GeAs₂O₄ (space group P2₁/c), Asᵢ center by hybrid DFT (HSE06) (remark: further charges may be stable) → (3+/2+) charge transition level above the VBM 0.66 eV, (3+/2+) charge transition level below the CBM 3.32 eV, (2+/+) charge transition level above the VBM 1.24 eV, (2+/+) charge transition level below the CBM 2.74 eV, (+/0) charge transition level above the VBM 1.56 eV, (+/0) charge transition level below the CBM 2.42 eV
Zn₅Te₄S (space group Imm2), Li_{Zn} center, 2a site at (0, 0, 0) by DD-RSH-CAM → (0/-) charge transition level above the VBM 0.05 eV, (0/-) charge transition level below the CBM 2.31 eV
antiperovskite Ca3SnO (space group Pm-3m), interstitial H by r2SCAN with HSE06 band edges → (+/0) charge transition level above the VBM 0.24 eV, (+/0) charge transition level below the CBM 0.12 eV, (0/-) charge transition level above the VBM 0.28 eV, (0/-) charge transition level below the CBM 0.09 eV
wurtzite GaN (space group P63mc), Al on Ga's site next to a vacancy of Ga by DFT (r2SCAN) → (+/0) charge transition level above the VBM 0.02 eV, (0/-) charge transition level above the VBM 0.94 eV, (-/2-) charge transition level above the VBM 1.35 eV, (2-/3-) charge transition level above the VBM 1.74 eV